Simulation summary

* baddeleyite (ZrO2), nitrogen–magnesium complex (N_O–Mg_Zr): DFT-HSE06 charge-state transition level (0/-3) referenced to the VBM 2.52 eV, charge-state transition level (0/-3) under the CBM 2.68 eV